DFT results

InMnCaO$_{4}$ [Imma]; r2SCAN+U+rVV10; unit cell volume 368.8 Å³; number of atoms in the cell 28; volume per atom 13.17 Å³